When Ti2NbSb (P42/mmc) is calculated with DFT (r2SCAN), the magnetic moment per formula unit is 1.8 μB.
We ran DFT (r2SCAN) on CuZnSn (F-43m) and found that its magnetic moment is 0.00 μB per formula unit.
We ran DFT (r2SCAN) on SmPd4Au4 (I4/mmm) (remark: 4f moments left out) and found that its net magnetic moment is 0.00 μB per formula unit.
We ran DFT (r2SCAN) on Li3Mg2SbTe2 (R3m) and found that its net magnetic moment per f.u. is 0.00 μ_B.
When Cu2Mn2AsSb (P4mm) is calculated with DFT-PBEsol, the total spin moment is 0.21 μB/formula unit.
We ran DFT (r2SCAN) on beryllium tungstate (I41/amd) and found that its magnetic moment is 0.00 μB/formula unit.
We ran vdW-DF3-opt2 on AgIBr (P-1) and found that its magnetic moment is 0.00 μB/formula unit.
When Li2UF8 (I4/mmm) is calculated with DFT (r2SCAN), the net magnetic moment is 0.00 μB per formula unit.
We ran r2SCAN+rVV10 on Li2Pd(OH)6 (P-3) and found that its total spin moment is 0.00 μB per formula unit.
When LaRhHg (Cmcm) is calculated with DFT (r2SCAN), the magnetic moment per formula unit is 0.00 μB.
When Pt2Te3 (R-3m) is calculated with DFT (r2SCAN), the net magnetic moment is 0.00 μB/formula unit.
When MnCo3PtNi3 (P-4m2) is calculated with vdW-DF-cx (remark: another spin order may be lower), the magnetic moment is 9.11 μB per formula unit.